First-principles data

O<sub>12</sub>Pb<sub>2</sub>SnSr<sub>2</sub>Ti<sub>2</sub>Zr (space group I4mm) / r2SCAN (remark: doubtful: it includes the strain energy of another functional's geometry) / energy of mixing from SrPbZrTiO6 and SrPbSnTiO6 in the P4mm structure -5.470 meV/atom